DFT results

compound & space group & functional & remark & magnetic moment [μB/formula unit] \\
\hline
MoBeB4 & P-6m2 & DFT-r2SCAN & - & 0.00 \\
CaTm$_2$Ru$_2$ intermetallic & I4/mmm & DFT-r2SCAN & 4f moments left out & 0.00 \\
lanthanum zirconium arsenide (LaZrAs) & I4/mmm & DFT-r2SCAN & - & 0.00 \\
lanthanum copper silicide (LaCuSi$_2$) & Cmcm & DFT-r2SCAN & - & 0.00 \\
TaVS5 & Pm & DFT-PBEsol & - & 0.18 \\
manganese titanium sulfide (MnTi$_3$S$_6$) & P$\bar{3}$1c & DFT-r2SCAN & - & 3.2 \\
Sr7GdAg8SiO4(AsO4)7 & Cm & DFT-r2SCAN & the magnetic order is undecided & 7.00 \\
beryl (Be$_3$Al$_2$Si$_6$O$_{18}$) & - & DFT-r2SCAN & - & 0.00 \\
scandium palladium aluminum germanide (Sc$_3$PdAl$_3$Ge$_2$) & P$\bar{6}$2m & r2SCAN+rVV10 & - & 0.00 \\
sodium thallium manganese fluoride (NaTl$_2$MnF$_6$) & I4/mmm & r2SCAN+U & the magnetic order is undecided & 4.0 \\
CaLa2TiO6 & P21/c & DFT-r2SCAN & - & 0.00 \\
NaPt2S3 & R-3m & r2SCAN+rVV10 & - & 0.00 \\
Na$_2$Cd(CO$_3$)$_2$ & R$\bar{3}$ & DFT-r2SCAN & - & 0.00 \\
C$_{18}$H$_{10}$O$_3$NSF$_5$ & P2$_1$ & HSE06+D3 & - & 0.00 \\
indium tungsten nitride (In$_4$W$_6$N$_9$) & R3m & r2SCAN+rVV10 & - & 0.00 \\
D03 Fe$_3$Ga & - & r2SCAN+SOC & - & 7.27 \\